{"compound": "Pt5ZnBi intermetallic", "space_group": "P4/mmm", "method": "r²SCAN", "shortest Pt–Pt bond length [angstrom]": 2.75, "shortest Pt–Zn distance [angstrom]": 2.75, "shortest Pt–Bi distance [angstrom]": 2.82}
{"compound": "CrNi5Sb (chromium nickel antimonide)", "space_group": "P4/mmm", "method": "r²SCAN", "normalized volume derivative of the magnetic moment, (V/M)(dM/dV)": 1.01, "bulk modulus [GPa]": 166}
{"compound": "Cu2Ga intermetallic", "space_group": "Pnma", "method": "r²SCAN", "formation energy [eV atom⁻¹]": -0.09}
{"compound": "BaSrAgBi intermetallic", "space_group": "F-43m", "method": "HLE17", "calculated bandgap energy [eV]": 0.33}
{"compound": "rock-salt potassium chloride", "space_group": "Fm-3m", "system": "absolute temperature 300 K", "method": "r2SCAN+rVV10", "phonon frequency at which cumulative κ_lat reaches 50% of the total [cm^-1]": 78, "phonon frequency at which cumulative κ_lat reaches 90% of the total [cm^-1]": 135}
{"compound": "C9H18Cl2N6OS", "space_group": "P-1", "method": "r2SCAN+rVV10", "2p orbital population per N atom (occupied states)": 3.7, "DOS-weighted average of E − E_VBM over occupied N 2p states [eV]": -5.53, "3p orbital population per S atom (occupied states)": 3.8, "DOS-weighted average of E − E_VBM over occupied S 3p states [eV]": -2.98, "3p orbital population per Cl atom (occupied states)": 5.7, "DOS-weighted average of E − E_VBM over occupied Cl 3p states [eV]": -1.02}
{"compound": "Hf2Pd9Bi", "space_group": "P4/mmm", "method": "r²SCAN", "ε_1 at 633 nm": 14, "imaginary permittivity ε″ at 633 nm": 30}
{"compound": "Ag2BaGeSe4", "space_group": "I222", "method": "r2SCAN + SOC", "remark": "The undoped crystal's own electrons and holes change the coefficient by 10 μV/K or more up to 10¹⁸ per cm³ at 600 K and up to 10¹⁹ at 900 K, and the second set's often at heavier doping and lower temperature too. Those values hang on the gap, and on giving electrons and holes the same relaxation time. r2SCAN usually makes a gap too narrow. HSE06 gives these bands a gap of 0.93 eV", "thermoelectric power of the undoped crystal parallel to the c axis at room temperature [μV K⁻¹]": -226, "thermoelectric power of the undoped crystal parallel to the c axis at 600 K [μV K⁻¹]": -146, "thermoelectric power of the undoped crystal parallel to the c axis at 900 K [μV K⁻¹]": -112}
{"compound": "AlLi2BTe4", "space_group": "I-4", "method": "B3LYP", "remark": "without LO-TO splitting", "maximum zone-center phonon frequency (no LO-TO splitting) [cm^-1]": 485}
{"compound": "m-hafnium oxide", "system": "(V_O + Ca_Hf) complex", "method": "r²SCAN", "remark": "the host may rearrange around Ca_Hf–v_O(+2); a lower state of Ca_Hf–v_O(+2) may be missing", "(2+/0) thermodynamic transition level above the valence band edge [eV]": 0.01}
{"compound": "La2GeO4Se", "space_group": "Pbcm", "method": "r²SCAN", "avg. Bader charge (La) [e]": 2.14, "avg. Bader charge (Ge) [e]": 2.39, "avg. Bader charge (O) [e]": -1.35, "avg. Bader charge (Se) [e]": -1.27}
{"compound": "VMo2 intermetallic", "space_group": "Cmcm", "method": "r²SCAN", "shortest V–Mo distance [angstrom]": 2.65, "shortest Mo–Mo bond length [angstrom]": 2.68}
{"compound": "HfZrCr4 intermetallic", "space_group": "F222", "method": "r²SCAN", "avg. Bader charge (Hf) [e]": 1.07, "avg. Bader charge (Zr) [e]": 1.19, "avg. Bader charge (Cr) [e]": -0.56}
{"compound": "Mo4Nd2TlLiO16", "space_group": "C2/c", "system": "Dy_Nd defect, under the most favorable growth conditions for the defect", "method": "r2SCAN with HSE06 band edges", "formation energy ΔE_f with the Fermi level at the center of the bandgap [eV]": 0.17}
{"compound": "WMo3 intermetallic", "space_group": "P2/m", "method": "r²SCAN", "V/N [Å^3/atom]": 15.8}
{"compound": "NaCoInF6 (sodium cobalt indium fluoride)", "space_group": "P-31c", "method": "HSE", "calculated E_g^dir [eV]": 4.42}
{"compound": "NaPbCu2Br6 (sodium lead copper bromide)", "space_group": "C2/c", "method": "r2SCAN+U+rVV10", "modulus of the Cu atomic spin moment with SO coupling [μB]": 0.26}
{"compound": "Sc4C2S", "space_group": "Cmcm", "method": "r²SCAN", "interstitial electron count per f.u.": 0.10}
{"compound": "Cr5B2P", "space_group": "I4/mcm", "method": "r²SCAN", "V/N [Å^3/atom]": 10.1}
{"compound": "InAl2N3 (indium aluminum nitride)", "space_group": "Cmc21", "system": "(100) surface, InN-terminated, with Al beneath, from the bulk band edges", "method": "HSE", "conduction band minimum below the vacuum level [eV]": 2.59}
{"compound": "AlN(0001)/WSi2 interface", "method": "r²SCAN", "interfacial energy [J/m^2]": 2.73}
{"compound": "SrAgGaGe2 (strontium silver gallium germanide)", "space_group": "I-4m2", "method": "PET-MAD-S 1.6 (machine-learned potential)", "V/N [Å^3/atom]": 21.6}
{"compound": "BaLa2Se4", "space_group": "I-42d", "method": "r2SCAN+rVV10", "ratio of bulk to shear moduli (K/G)": 1.85, "P-wave velocity V_P [km/s]": 4.05, "shear wave velocity [km/s]": 2.27, "Debye velocity [km/s]": 2.52, "Θ_D [K]": 247, "κ_L,min [W/(m K)]": 0.51}
{"compound": "WFe4Al5 intermetallic", "space_group": "P4/mmm", "method": "r²SCAN", "shear modulus [GPa]": 72.5, "Young's modulus [GPa]": 188, "transverse contraction ratio": 0.29, "theoretical density [g/cm^3]": 6.78, "bulk modulus [GPa]": 150, "universal elastic anisotropy (A_U)": 4.5}